Calculated properties

Q: What does DFT (PBEsol) give for RbScO$_2$ (P6$_3$/mmc, hexagonal)?
A: The minimum optical phonon frequency ω$_{min}$ at the Γ point (imaginary modes negative) is 70.30 1/cm, the κ$_l$,avg (300 K) is 7.960 W/m-K, the phonon thermal conductivity perpendicular to the c-axis at 300 K is 8.806 W/m-K, the lattice thermal conductivity parallel to c (300 K) is 6.269 W/m-K and the average lattice thermal conductivity of the isotopically pure crystal at 300 K is 8.015 W/m-K.

Task: estimate the r2SCAN+rVV10 and r2SCAN result for Ba$_2$MgP$_2$ (Ibam, orthorhombic).
Answer: strongest IR peak position 273 1/cm, integrated molar absorption coefficient of the strongest IR band 686 km/mol, IR intensity summed over all modes 2853 km/mol and highest polar longitudinal optical phonon frequency 343 1/cm